Calculations on monoclinic InGaAl8As4P6 [Pm] (-0.75% (001) biaxial strain) with DFT-HSE06 yield a longest Al–X distance (X = first-shell neighbor) of 2.463 Å and a lattice strain perpendicular to the (001) planes of 0.314 %.